Simulation summary

r²SCAN predicts that WNiP [P4/nmm] has a volume of the conventional unit cell of 73.92 Å³, a number of atoms in the cell of 6 and a volume per atom of 12.32 Å³.